Simulation summary

With r2SCAN+U+rVV10, we obtain for FeTeBr7 (P1, triclinic) a band centre from the valence band top (filled shells, Br 4p) of -1.50 eV.
With r²SCAN, we obtain for YCu4Ga8 (I4/mmm, tetragonal) a reflectance (450 nm) of 71 %, a reflectance (550 nm) of 72 %, a reflectance (633 nm) of 72 % and a reflectance (650 nm) of 72 %.
With r2SCAN+rVV10, we obtain for nitrosonium hexafluorophosphate ((NO)(PF6)) (P2_12_12_1, orthorhombic) a formation energy of -2.14 eV per atom.
With r2SCAN+U+rVV10, we obtain for CdMnI4 (C2/m, monoclinic) an electrons per atom (filled shells, Cd 4d) of 10, a band centre from the valence band top (filled shells, Cd 4d) of -7.98 eV, an electrons per atom (filled shells, Mn 3d) of 5.3, a band centre from the valence band top (filled shells, Mn 3d) of -3.84 eV, an electrons per atom (filled shells, I 5p) of 5.5 and a band centre from the valence band top (filled shells, I 5p) of -1.81 eV.
With WC, we obtain for Ca2MgPAs (Cmc2_1, orthorhombic) (+1.6% equibiaxial strain in (010)) a volume of 24.7 Å³ per atom.
Calculations on Pb2HgO2Br2 (C2/m) with r2SCAN+rVV10 yield a calculated band gap of 2.39 eV.
With r²SCAN, we obtain for Co2Rh5Ir2 (C2/m) a field gradient Vzz (Co) of 3.24 ×10²¹ V/m², a quadrupole coupling size (Co) of 32.9 MHz and a highest NQR line (Co) of 7.02 MHz.
Calculations on PbGaF5 (C2/c, monoclinic) with r2SCAN shifted to the HSE06 gap yield a refractive index at 589 nm (at 25° from a) of 1.61, a refractive index at 589 nm (along b) of 1.62 and a refractive index at 589 nm (at 44° from c) of 1.63.
With r2SCAN+rVV10, we obtain for Ru5Ir6Co(001) surface (Immm, orthorhombic) (slab thickness = 11.3 Å) a work function of 5.32 eV.
Calculations on a boron substitutional on carbon (B_{C}) in Ta4NbC4 (I4/m, tetragonal) (on 1 of 16 sublattice sites) with HSE06 yield a density of states within about 0.4 eV of the Fermi level of 0.278 states/eV per atom.
Calculations on a lead substitutional on arsenic (Pb_{As}) in Fe3As (Pm-3n, cubic) (on 1 of 8 sublattice sites) with PBEsol+DMFT yield a largest lasting moment of a d shell in the paramagnet of 1.670 μB and a largest instantaneous moment of a d shell of 2.277 μB.
Calculations on Sb4S3 (R-3m, rhombohedral) with r2SCAN+rVV10 yield a colour CIELAB (L*) of 78, a colour CIELAB (a*) of -2, a colour CIELAB (b*) of -1 and a colour CIELAB (C*) of 2.
With r2SCAN+U+rVV10, we obtain for Fr2AgMoCl6 (Fm-3m, cubic) a field gradient Vzz (Fr) of 0.00 ×10²¹ V/m², a field gradient Vzz (Ag) of 0.029 ×10²¹ V/m², a field gradient's asymmetry (Ag) of 0.00, a field gradient Vzz (Mo) of 0.00 ×10²¹ V/m², a field gradient Vzz (Cl) of 13.8 ×10²¹ V/m² and a field gradient's asymmetry (Cl) of 0.00.
Calculations on a copper interstitial defect (Cu_{i}) in Sc2Te2Se (Fddd, orthorhombic) with r2SCAN+rVV10 yield a change of the cell's net moment with one Cu atom added of 0.00 μB.
Calculations on BaSc2F8 (C2, monoclinic) with r²SCAN yield an energy above hull of 23 meV/atom, a cohesive energy of 5.80 eV/atom and a density of 3.85 g/cm³.
With r2SCAN+U, we obtain for CaMnF5(11-2) surface (C2/c, monoclinic) (terminated by F over F and F) a moment within spheres of topmost atoms (Mn) of 3.24 μB.
Calculations on WPt5Cu4(110) surface (P4/mmm, tetragonal) (slab thickness = 5.9 Å) with PBEsol yield a work function of 5.31 eV.
With r²SCAN, we obtain for MnSc4Zr3N8 (R-3m) a shear modulus of 161 GPa and a Young's modulus of 389 GPa.
Calculations on Ba2CaAg2 (P4/mbm) with r²SCAN yield a field gradient Vzz (Ba) of -3.85 ×10²¹ V/m², a field gradient's asymmetry (Ba) of 0.45, a quadrupole coupling size (Ba) of 22.0 MHz, a highest NQR line (Ba) of 11.3 MHz, a field gradient Vzz (Ca) of 0.44 ×10²¹ V/m² and a field gradient's asymmetry (Ca) of 0.00.
With r²SCAN, we obtain for the (11-1) surface of CuAlTeSe (Cc) (ending in Cu over Se and Cu, from the bulk band edges) a surface electron affinity of 3.53 eV.
With HSE06, we obtain for Mg on Si's site in akimotoite (MgSiO3) (R-3) (remark: further charges may be stable) a transition level above valence band (-1/-2) of 2.01 eV and a transition level below conduction band (-1/-2) of 6.12 eV.
With r²SCAN, we obtain for TaNi3Zn2 (P4/mmm, tetragonal) a width of hyperbolic range of 0.00 eV and a mean interband ε2 from 800 to 2500 nm of 39.
Calculations on Zn3PdGa2Al3 (P-62m, hexagonal) with PBEsol (remark: without LO-TO splitting) yield a highest zone-center phonon frequency of 281 cm⁻¹.
Calculations on an yttrium substitutional on scandium (Y_{Sc}) in a sheet of ScSe2 (on 1 of 12 sublattice sites) with r²SCAN yield a substitution energy of -0.39 eV.